{"compound": "Zn2HgSeTe2", "space_group": "No. 44", "system": "uniaxial strain ∥ [010]: +1%", "method": "Stillinger-Weber (force field)", "lowest zone-center optical phonon frequency (negative if imaginary) [cm-1]": 54.47}
{"compound": "NiHf2", "space_group": "No. 140", "method": "PET-OMat-S (machine-learned potential)", "lowest zone-center optical phonon frequency (negative if imaginary) [cm-1]": 69.68}